| Compound | Space group | Functional | Result |
|---|---|---|---|
| BiScTe3 | Pnma | r2SCAN+rVV10 | calculated least direct gap 1.01 eV |
| Pt3PdCo4 | C2/m, No. 12 | r2SCAN + SOC | spin magnetisation 1.02 T |